Calculated properties

Calculations on orthorhombic GdKOF2 in No. 62 with an estimate of Ce³⁺'s light (r2SCAN+U ΔSCF and a learned potential's force constants) yield an estimated Stokes shift of Ce³⁺ of 0.46 eV and an estimated width of each of Ce³⁺'s two emission bands at 300 K of 291 meV.